r2SCAN gives MgMo4Rh5 in P4/mmm a reflectivity at 450 nm of 65 %, a reflectivity at 550 nm of 67 %, a reflectivity at 633 nm of 66 % and a reflectivity at 650 nm of 66 %.

r2SCAN+rVV10 gives SrSbAs in Cm a reflectivity at 450 nm of 46 %, a reflectivity at 550 nm of 40 %, a reflectivity at 633 nm of 39 % and a reflectivity at 650 nm of 39 %.

r2SCAN shifted to the HSE06 gap predicts that Ra3ZnGe2O8 in P-3m1 has a static index of refraction (electronic only) of 1.88, a high-frequency dielectric constant ε∞ of 3.53, a RI at 589 nm of 1.91, a Δn(λ → ∞) of 0.038, a double refraction for 589 nm light of 0.040 and a νd of 44.

r2SCAN predicts that AgAsS in Pnma has an E_hull of 17 meV atom⁻¹, a cohesive energy of 3.02 eV/atom and a ρ of 5.08 g/cm^3.

HSE06 predicts that Na on La's site in amorphous La2O3 (remark: this method missed its lab check; a learned potential made the glass) has a SD of vertical charge transition level from E_VBM across defect sites (q: -1 → -2) of 0.11 eV.

r2SCAN+rVV10 predicts that trigonal ScSiTe3 in No. 162 has a one-dimensional rms displacement of Sc atoms at 298 K of 0.112 angstrom, a one-dimensional rms displacement of Si atoms at 298 K of 0.107 angstrom and a one-dimensional rms displacement of Te atoms at 298 K of 0.110 angstrom.

r2SCAN+U gives monoclinic NiBiLa2O6 in No. 14 an electronic density of states N(EF) with SO coupling of 0.08 per eV per atom.

r2SCAN predicts that a (111) slab of monoclinic MoZr5 in No. 12 has a surface energy σ of 1.80 J/m².

r2SCAN predicts that α-GeSe in Pnma has an electron-phonon contribution to the band gap temperature coefficient at 300 K (fixed lattice) of -0.19 meV/K, an electron-phonon zero-point renormalization of the band gap (fixed lattice) of -44 meV and a vibrational correction to the static bandgap at 300 K without lattice expansion of -81 meV.

r2SCAN+U predicts that MgNi4O5(O2)2 in P2/c has an electron density-of-states effective mass of 2.5 m₀, an electron effective density of states (Nc) at 300 K of 9.8e+19 per cm³, an E(next same-spin CB) − E(lowest CB) of 0.00 eV, an energy separation to the opposite-spin conduction band minimum of 0.46 eV, an effective mass of holes of 1.0 m₀ and a m*_DOS,h of 1.3 m₀.

PBEsol gives tetragonal TaLaPO in No. 129 a V/N of 18.2 Å³ per atom.

HSE06 gives magnesium at the gallium position (MgGa) in tetragonal Ga2SiSe in No. 122 a charge-state transition level (0/-) referenced to the VBM of 0.58 eV and a charge-state transition level (0/-) under the CBM of 1.18 eV.

r2SCAN predicts that tetragonal AgPd2Sc3 in No. 123 has an unscreened Drude plasma frequency ħω_p of 5.80 eV, a smallest principal Drude plasma energy ħω_p of 4.93 eV, a lowest plasmon energy of 11.60 eV, a negative of the ratio of the real to the imaginary part of the permittivity at 633 nm of 0.79, an opaque-surface solar absorptance α_sol of 38 % and a T_vis of a 10 nm film of 58 %.

r2SCAN predicts that orthorhombic Ir4RhMo in No. 65 has an elastic constant C11 of 565 GPa, an elastic constant C12 of 255 GPa, an elastic constant C13 of 237 GPa, an elastic constant C22 of 551 GPa, an elastic constant C23 of 235 GPa and an elastic constant C33 of 562 GPa.

r2SCAN gives monoclinic IrYLaGe2 in No. 12 a reflectivity at 450 nm of 41 %, a reflectivity at 550 nm of 43 %, a reflectivity at 633 nm of 46 % and a reflectivity at 650 nm of 45 %.

HSE06 gives a (110) film of SrTiF6 (about 9 Å thick (on the ordered crystal's own axes), with H for the outermost F) a theoretical direct gap Eg,dir of 0.970 eV and a maximum atom-resolved spin moment of 0.000 μ_B.

HSE06 gives orthorhombic GaAlCu2S4 in No. 17 (superlattice with 2/2 periodicity) an onset energy of strong light absorption (abs. coeff. 10/μm) of 3.644 eV, an optical reflectivity at a wavelength of 589 nm of 18.12 %, a RI at 589 nm of 2.483, an absorption index k at 589 nm of 0.000, a RI at 193 nm of 2.532 and an absorption index k at 193 nm of 1.048.

r2SCAN predicts that monoclinic Pu2CdRb3O9 in No. 8 has a net magnetization of 0.00 μ_B/atom.

r2SCAN shifted to the HSE06 gap predicts that tetragonal ZnO in No. 108 has a real part of the refractive index at 589 nm with the electric field perpendicular to c of 1.94 and a refractive index along the c axis at 589 nm of 1.98. Measurements on ZnO (P63mc) find a refractive index of 2.008 (in the basal plane, 298 K). Measurements on ZnO (zincite, P63mc) find a refractive index of 2.02 (at 589 nm, along c).

r2SCAN gives ScFe2GeC in Cmcm a V/N of 13.1 Å³ per atom.

r2SCAN+rVV10 predicts that tetragonal SnCa3Te4 in No. 123 has an E_hull of 12 meV atom⁻¹, a cohesive energy of 4.02 eV/atom, a ρ of 4.85 g/cm^3 and a formation energy E_f calculated with spin–orbit coupling (SOC) of -1.493 eV/atom.

r2SCAN gives orthorhombic Zr3GeC in No. 63 a reflectivity at 450 nm of 44 %, a reflectivity at 550 nm of 44 %, a reflectivity at 633 nm of 44 % and a reflectivity at 650 nm of 44 %.

r2SCAN predicts that LaLuS2 in R-3m has an E_form of -2.30 eV/atom.

PET-OMAD-S (machine-learned potential) gives trigonal Ti3TaC2N2 in No. 156 an elastic stiffness c44 of 131.1 GPa, a Poisson's ratio (Voigt–Reuss–Hill average) of 0.254, a longitudinal wave velocity of the polycrystalline aggregate of 7.829 km s⁻¹, a transverse elastic wave velocity in the polycrystal of 4.498 km s⁻¹ and an elastic Debye temperature θD of 683.5 K.